Computed values

W2CoIr3 (space group P21/m)
functional: r²SCAN
magnetic moment: 0.00 μB per formula unit

NbWS4 (space group #59)
functional: r²SCAN+D4
net moment per formula unit: 0.00 μB

Mn2GeBr6 (space group #12)
functional: HSE
remark: another spin order may be lower
net moment: 10.00 μB/formula unit

ScMn4Co8Ga3 (space group #221)
functional: r²SCAN
magnetic moment: 19.57 μB per formula unit

MnCo2In8 (space group #65)
functional: r²SCAN
net moment per formula unit: 0.00 μB

RhCo (space group #99)
functional: BEEF-vdW
remark: another spin order may be lower
magnetic moment per formula unit: 1.95 μB

NaNiGeO4 (space group P212121)
functional: PBE+U
magnetic moment: 0.00 μB per formula unit

TlAlSiTe4 (space group #23)
functional: HSEsol
net moment per formula unit: 0.00 μB